Simulation summary

Within r2SCAN meta-GGA, In<sub>5</sub>Y<sub>4</sub>Ba [P4/mmm] is found to have a bare Drude plasma energy of 3.46 eV, a smallest principal Drude plasma energy ħω_p of 2.17 eV, an energy of the lowest plasmon mode of 11.69 eV, a −Re(ε)/Im(ε) at a wavelength of 633 nm of 0.16, a solar absorptance α<sub>s</sub> (opaque) of 41 % and a luminous transmittance of a 10 nm thick film of 21 %.

Within HSE06 hybrid DFT, Cd<sub>4</sub>S<sub>4</sub>HBr [P2<sub>1</sub>/m] is found to have a computed minimum direct band gap of 2.57 eV and a computed E<sub>gap</sub> with SO coupling of 2.54 eV.

Within r2SCAN meta-GGA, Ni<sub>2</sub>ScSi<sub>2</sub> [I4/mmm] is found to have a magnetic moment of 0.0 μB/atom.

Al<sub>2</sub>Cu<sub>2</sub>PtNiHf<sub>2</sub> [P-4m2] was studied in r2SCAN meta-GGA, where its bulk modulus equals 168 GPa.

Within r2SCAN meta-GGA, the (101) surface of Ru<sub>2</sub>LaP<sub>2</sub> [I4/mmm] (outermost layer P, subsurface Ru) is found to have a tensile surface stress τ averaged over in-plane directions of 1.6 N/m.

InAuI<sub>4</sub> [I-4] was studied in r2SCAN + SOC, where its SOC-induced split-off energy of the valence band equals 0.51 eV, its spin-splitting energy ΔE (VB) equals 4 meV, its coefficient α of the SOC-induced valence-band spin splitting equals 0.16 eV Å, its spin-splitting energy ΔE (CB) equals 5 meV and its CB spin-splitting coefficient α equals 0.19 eV Å.

Within r2SCAN+rVV10, Ca<sub>8</sub>Sb<sub>5</sub>Br [I-4] is found to have a per-atom electron population of the occupied Sb(5s) states of 1.8, an antimony 5s band centre (filled states only, valence band top at zero) of -8.53 eV, a per-atom electron population of the occupied Sb(5p) states of 5.0, an antimony 5p band centre (filled states only, valence band top at zero) of -1.62 eV, a per-atom electron population of the occupied Br(4p) states of 5.7 and a bromine 4p band centre (filled states only, valence band top at zero) of -5.26 eV.

Within r2SCAN+U, Cu<sub>2</sub>Ce<sub>9</sub>O<sub>20</sub> [I4<sub>1</sub>/a] is found to have a computed band gap E<sub>g</sub> of 1.4 eV.